Computed values

We ran DFT-r2SCAN on SrFeRhGe2 (#119) and found that its electronic DOS at the Fermi energy is 0.39 per eV per atom.